| compound | symmetry | theory | density of electronic states at εF [per eV per atom] |
|---|---|---|---|
| LaRhCuGaSn | P4/nmm | r²SCAN | 0.50 |